Computed values

Within hybrid DFT (HSE06), Y2Ru2O7 (Fd-3m) is found to have a calculated band-gap energy of 1.6 eV.